Simulation summary

1. orthorhombic Eu3GdV4O16 (space group #21): DFT (r2SCAN) cell volume per atom 13.9 A^3/atom
2. film of Ba3In2O6(001) on NdN(100): r²SCAN+rVV10 with HSE06 band edges (remark: 4f levels left out) valence band lineup (film measured from the substrate) -1.92 eV, conduction band lineup (film measured from the substrate) -0.30 eV
3. monoclinic V10CrMo (space group #12): DFT (PBEsol) (remark: doubtful: it relaxed to a cell whose proportions differ from the given one's by over 8%) compression modulus 209 GPa
4. tetragonal NbCoSe2 (space group #115): DFT (LDA) cell volume per atom 19.6 A^3/atom
5. monoclinic Tl3OsCl7 (space group #8): r²SCAN+rVV10 hole mass 18° off the a-axis 1.6 m_e, m* of holes at 18° from the normal to (001) 2.9 m_e, mh* along b 8.3 m_e
6. monoclinic La5Al2Sn5 (space group #12): DFT (r2SCAN) density of states at the Fermi level with spin-orbit coupling 0.44 per eV per atom
7. monoclinic Sr2TiO(PO4)2 (space group #9), Ti antisite on the Sr site, 4a (0, 0.38, 0.5), allowed μi giving the lowest defect ΔHf: r²SCAN with HSE06 band edges (remark: further charges may be stable) energy of formation for net charge +2 with the electron chemical potential at the VBM -4.36 eV, energy of formation for net charge +1 with the electron chemical potential at the VBM -1.75 eV, energy of formation for net charge 0 with the electron chemical potential at the VBM 1.94 eV
8. NaLiUF6 (space group P42nm): r²SCAN+U electron DOS effective mass 29 m_e, effective density of states in the conduction band at 300 K 3.9e+21 per cm³, ΔE to next CB (same spin) 0.00 eV, exchange splitting between the conduction band minima of the two spin channels 0.65 eV, DOS effective mass m*_DOS (holes) 31 m_e, Nv at 300 K 4.4e+21 per cm³
9. wurtzite BN, B interstitial: r²SCAN with HSE06 band edges (remark: further charges may be stable) number of unpaired electrons (q = +3) 0.00, number of unpaired electrons (q = +2) 1, number of unpaired electrons (q = +1) 0.00, number of unpaired electrons (q = 0) 1, number of unpaired electrons (q = -1) 0.00, number of unpaired electrons (q = -2) 1
10. tetragonal HfNbO4 (space group #109): DFT (r2SCAN) net magnetization 0.00 μB per atom
11. CsBeScSe3 (space group Cmcm): r²SCAN+rVV10 formation energy from the elements -1.59 eV atom⁻¹
12. rhombohedral BaSb2B2O7 (space group #155), Sb-site Sn, in the growth environment that most promotes this defect: r²SCAN with HSE06 band edges defect formation energy at mid-gap 1.74 eV
13. Mn2Co4Ga2C (space group I4/mmm): DFT (r2SCAN) principal component of the electric field gradient at the manganese site -6.63 ×10²¹ V/m², ηQ(Mn) 0.00, absolute value of eQV_zz/h at the manganese nucleus 52.9 MHz, position of the highest-frequency peak in the manganese NQR spectrum 15.9 MHz, principal component of the electric field gradient at the cobalt site 3.47 ×10²¹ V/m², ηQ(Co) 0.66
14. ZrTiTe4 (space group P2/m), -3% uniaxial strain along [001]: HSE06+D3(BJ) energy difference ΔE with respect to the unstrained lattice 7.124 meV/atom, uniaxial stress (+ tensile, − compressive) -2.911 GPa
15. monoclinic Ni2InSe2S (space group #9): DFT (r2SCAN) second-order elastic constant C44 23.7 GPa, second-order elastic constant C55 23.3 GPa, second-order elastic constant C66 29.6 GPa, second-order elastic constant C15 11.4 GPa, second-order elastic constant C25 -8.4 GPa, second-order elastic constant C35 5.4 GPa
16. orthorhombic CH3N5OZn (space group #57): r²SCAN+rVV10 E_above_hull 152 meV/atom, cohesive energy 4.24 eV atom⁻¹, volumetric mass density 2.62 g/cm³
17. monoclinic ordered LaZnAs0.5P0.5 (space group #12): hybrid DFT (HSE06) formation energy from the elements -0.98 eV atom⁻¹
18. tetragonal ScPt8 (space group #139): DFT (r2SCAN) density of states at the Fermi level with spin-orbit coupling 1.06 per eV per atom, cohesive energy including spin-orbit coupling 5.52 eV atom⁻¹
19. La2Ti3O9 (space group P21): r²SCAN shifted to the HSE06 gap refractive index n (λ → ∞) 2.03, electronic dielectric constant 4.13, index of refraction n for 589 nm light 2.08, long-wavelength birefringence 0.089, Δn(589 nm) 0.097, constringence 31
20. orthorhombic Ag2HgSI2 (space group #36): DFT (r2SCAN) non-SOC r2SCAN band gap 1.77 eV
21. tetragonal K5AuO2Te (space group #123): hybrid DFT (HSE06) G_Hill 11.39 GPa, Young's modulus (Voigt–Reuss–Hill average) 29.48 GPa, elastic constant C11 42.86 GPa, elastic constant C12 8.76 GPa, elastic constant C13 15.41 GPa, elastic constant C33 53.44 GPa
22. orthorhombic SrGa2Te2Se2 (space group #66), evaluated at temperature T = 300 K: r²SCAN+rVV10 median mean free path of heat-carrying phonons 19 nm, median speed of heat-carrying phonons 1.7 km/s, median lifetime of the phonons responsible for heat conduction 11 ps
23. tetragonal Ca2MgIn2 (space group #127): DFT (r2SCAN) spectral width of the hyperbolic regime 0.00 eV, mean imaginary part of the interband dielectric function from 800 to 2500 nm 33
24. RuSbS (space group P21/c), N on S's site: r²SCAN with HSE06 band edges number of unpaired electrons (q = +1) 0.00, number of unpaired electrons (q = 0) 1, number of unpaired electrons (q = -1) 0.00